r2SCAN gives La3NiN [Pnma] a L* value of 74, a CIELAB a* (+ red, − green) of 2, a yellowness (b*) of 4 and a C* of 4.
r2SCAN+rVV10 predicts that BiScSe2 [R-3m] has a L* value of 68, a CIELAB a* (+ red, − green) of 3, a yellowness (b*) of -7 and a C* of 8.
r2SCAN predicts that Ca2Pt2Zn15 [R-3m] has a L* value of 86, a CIELAB a* (+ red, − green) of 2, a yellowness (b*) of 4 and a C* of 5.
r2SCAN predicts that Au3InSn3 [R-3] has a L* value of 90, a CIELAB a* (+ red, − green) of -1, a yellowness (b*) of 2 and a C* of 2.
r2SCAN predicts that Pd2SnSb [P-6m2] has a L* value of 85, a CIELAB a* (+ red, − green) of -3, a yellowness (b*) of 9 and a C* of 10.
r2SCAN gives Ca3Hf2TaN6 [C2/m] a L* value of 50, a CIELAB a* (+ red, − green) of -3, a yellowness (b*) of -15 and a C* of 15.
r2SCAN predicts that CaPtSn [P-62m] has a L* value of 79, a CIELAB a* (+ red, − green) of -6, a yellowness (b*) of 8 and a C* of 10.
r2SCAN gives DyCr2Ge2 [I4/mmm] a L* value of 76, a CIELAB a* (+ red, − green) of 0.00, a yellowness (b*) of 11 and a C* of 11.
r2SCAN predicts that Y3Ni2Sn4 [C2/m] has a L* value of 70, a CIELAB a* (+ red, − green) of 1, a yellowness (b*) of -1 and a C* of 1.
r2SCAN gives LaMgIn4O8 [R3m] a L* value of 27, a CIELAB a* (+ red, − green) of -1, a yellowness (b*) of -8 and a C* of 8.
r2SCAN predicts that V5Mo4Pd [P4/mmm] has a L* value of 82, a CIELAB a* (+ red, − green) of 1, a yellowness (b*) of 4 and a C* of 4.
r2SCAN predicts that CaPdIn2 [Cmcm] has a L* value of 77, a CIELAB a* (+ red, − green) of 0.00, a yellowness (b*) of -1 and a C* of 1.
r2SCAN gives TbRhSi3 [I4mm] a L* value of 79, a CIELAB a* (+ red, − green) of 2, a yellowness (b*) of 1 and a C* of 2.
r2SCAN predicts that Ta3NiB7 [Cmcm] has a L* value of 81, a CIELAB a* (+ red, − green) of 0.00, a yellowness (b*) of 2 and a C* of 2.
r2SCAN gives Au6Zn [R-3m] a L* value of 93, a CIELAB a* (+ red, − green) of -3, a yellowness (b*) of 33 and a C* of 33.
r2SCAN gives Sc2CoP [P2_1/m] a L* value of 80, a CIELAB a* (+ red, − green) of -1, a yellowness (b*) of 5 and a C* of 5.
r2SCAN gives Ta2MoIr [Fm-3m] a L* value of 82, a CIELAB a* (+ red, − green) of -4, a yellowness (b*) of 0.00 and a C* of 4.
r2SCAN+rVV10 gives 3R-niobium(IV) selenide [R3m] a L* value of 65, a CIELAB a* (+ red, − green) of -2, a yellowness (b*) of -6 and a C* of 6.
r2SCAN predicts that Y5Rh4Pt [P4/mmm] has a L* value of 74, a CIELAB a* (+ red, − green) of 5, a yellowness (b*) of 14 and a C* of 15.
r2SCAN predicts that AgAu3InGa [P2_1/m] has a L* value of 89, a CIELAB a* (+ red, − green) of 1, a yellowness (b*) of 4 and a C* of 4.
r2SCAN predicts that MgPd6As [P4/mmm] has a L* value of 84, a CIELAB a* (+ red, − green) of -1, a yellowness (b*) of 0.00 and a C* of 1.
r2SCAN gives SrIrO3 [C2/c] a L* value of 63, a CIELAB a* (+ red, − green) of 1, a yellowness (b*) of 3 and a C* of 3.
r2SCAN predicts that La2Pt4AgSi3 [P-4m2] has a L* value of 73, a CIELAB a* (+ red, − green) of 2, a yellowness (b*) of 1 and a C* of 2.
r2SCAN gives BaAu4Sn4 [C2/m] a L* value of 83, a CIELAB a* (+ red, − green) of -1, a yellowness (b*) of 5 and a C* of 5.
r2SCAN gives Ru4Al3Ge [Pmmm] a L* value of 60, a CIELAB a* (+ red, − green) of -1, a yellowness (b*) of -16 and a C* of 16.
r2SCAN gives BaSrZrNbO6 [F-43m] a L* value of 27, a CIELAB a* (+ red, − green) of -6, a yellowness (b*) of -12 and a C* of 13.
r2SCAN predicts that SrMg2Ag4Zn [R-3m] has a L* value of 86, a CIELAB a* (+ red, − green) of 10, a yellowness (b*) of -2 and a C* of 10.
r2SCAN gives La3AuGa3Ge2 [P-62m] a L* value of 81, a CIELAB a* (+ red, − green) of 0.00, a yellowness (b*) of 2 and a C* of 2.
r2SCAN gives Y2NiSi3 [P6/mmm] a L* value of 75, a CIELAB a* (+ red, − green) of 1, a yellowness (b*) of 6 and a C* of 7.
r2SCAN gives MoPd2Zn [P4/mmm] a L* value of 81, a CIELAB a* (+ red, − green) of 2, a yellowness (b*) of 0.00 and a C* of 2.
r2SCAN+rVV10 predicts that BaPdSb [P-6m2] has a L* value of 77, a CIELAB a* (+ red, − green) of -5, a yellowness (b*) of 18 and a C* of 18.
r2SCAN gives NiPdGe2 [P2_1/m] a L* value of 79, a CIELAB a* (+ red, − green) of 0.00, a yellowness (b*) of 2 and a C* of 2.